{"compound": "Li2ZnSiTe4", "space_group": "I-42m", "method": "r2SCAN+rVV10", "K0 [GPa]": 34}
{"compound": "Cr6CN3", "space_group": "R3", "method": "r2SCAN meta-GGA", "Cr–N nearest-neighbor distance [Å]": 1.95, "Cr–C nearest-neighbor distance [Å]": 1.97}
{"compound": "KCaVO4", "space_group": "Cmcm", "method": "r2SCAN meta-GGA", "RMS atomic displacement (K, a axis, 298 K) [Å]": 0.129, "rms vibrational amplitude of K in the b direction at 298 K [Å]": 0.092, "u_rms of K along c at 298 K [Å]": 0.126, "RMS atomic displacement (Ca, a axis, 298 K) [Å]": 0.101, "rms vibrational amplitude of Ca in the b direction at 298 K [Å]": 0.087, "u_rms of Ca along c at 298 K [Å]": 0.090}
{"compound": "Na4CoIr3S8", "space_group": "R-3m", "method": "r2SCAN meta-GGA", "EFG Vzz (Co) [×10²¹ V/m²]": 1.79, "quadrupole asymmetry parameter for cobalt": 0.00, "size of the Co NMR quadrupolar coupling CQ [MHz]": 18.2, "highest-frequency Co NQR line [MHz]": 3.89}